First-principles data

At the GGA-PBEsol level, a neutral W vacancy defect (v_W) in monoclinic LaY₅W₄Sb₂O₂₄ (P2) (W-rich) shows a defect formation energy of 6.67 eV.

According to r2SCAN+rVV10, monoclinic C₁₂H₈CuN₂O₄ (Cc) has a gap slope with pressure of -24.2 meV/GPa, a calculated gap slope with log volume of 0.24 eV, a calculated least direct gap slope with log volume of 0.06 eV and a hydrostatic bulk modulus of 9.7 GPa.

At the r2SCAN+U level, Na3Cr3MoO8 (C2/m) shows a net moment of 0.00 μB per atom.

At the HSE06 + spin-orbit coupling level, monoclinic Ba₄Bi₂O (P2₁/m) shows a undoped carriers of each sign (300 K) of 2.6e+13 per cm³, a undoped carriers of each sign (600 K) of 4.2e+16 per cm³ and a undoped carriers of each sign (900 K) of 8.4e+17 per cm³.